Crystal & Space group & Case & Method & Result & experiment \\
\hline
Nb2BN & Cmcm & - & PBEsol, quasi-harmonic to first order, at constant pressure & PBEsol specific heat at constant pressure at 300 K 76.0 J/(mol K) & - \\
ordered KBr$_{0.5}$Cl$_{0.5}$ & P4/mmm, No. 123 & - & DFT-PBEsol & linear CTE α$_{avg}$ (300 K) 40.35 ppm/K; Grüneisen parameter at 300 K 1.655; C$_{p}$ at 300 K 51.80 J/(mol K); entropy at 298.15 K 90.62 J/(mol K) & - \\
PdRb$_{2}$P$_{2}$ & Cmcm, No. 63 & element: Rb & r2SCAN+rVV10, harmonic, at constant volume & harmonic heat capacity C$_{V}$ at 298 K (r2SCAN) 117.0 J/(mol K) & - \\
L12 Pd$_{3}$Y & - & - & DFT-PBEsol & minimum optical phonon frequency ω$_{min}$ at the Γ point (imaginary modes negative) 128.3 cm-1; linear CTE α$_{avg}$ (300 K) 11.80 ppm/K; Grüneisen parameter at 300 K 2.139; C$_{p}$ at 300 K 99.80 J/(mol K); entropy at 298.15 K 150.56 J/(mol K) & - \\
defect chalcopyrite Ga$_{2}$CdS$_{4}$ & - & - & DFT-PBEsol & minimum optical phonon frequency ω$_{min}$ at the Γ point (imaginary modes negative) 81.33 cm-1; linear CTE α$_{avg}$ (300 K) 7.893 ppm/K; Grüneisen parameter at 300 K 0.579; C$_{p}$ at 300 K 157.85 J/(mol K); entropy at 298.15 K 213.43 J/(mol K) & heat capacity 162 J/(mol K) (300 K), standard entropy 226.1 J/(mol K) (298 K, heat capacity integration) \\
Rh$_{2}$Te$_{3}$ & R-3, No. 148 & - & PBEsol, quasi-harmonic to first order, at constant pressure & PBEsol specific heat at constant pressure at 300 K 123.0 J/(mol K) & - \\
CdBi$_{3}$O$_{5}$I & P2$_{1}$, No. 4 & - & a learned potential, harmonic, at constant volume, on a structure that the potential relaxed and DFT didn't & harmonic heat capacity at 298 K by a learned potential 217 J/(mol K) & - \\
C15 LaNi2 & Fd-3m & - & DFT-PBEsol & minimum optical phonon frequency ω$_{min}$ at the Γ point (imaginary modes negative) 104.0 cm-1; linear CTE α$_{avg}$ (300 K) 14.34 ppm/K; Grüneisen parameter at 300 K 1.948; C$_{p}$ at 300 K 75.15 J/(mol K); entropy at 298.15 K 116.94 J/(mol K) & LaNi2 (phase not stated): heat capacity 77.06 J/(mol K) (298.15 K), standard entropy 121.95 J/(mol K) (298.15 K, heat capacity integration) \\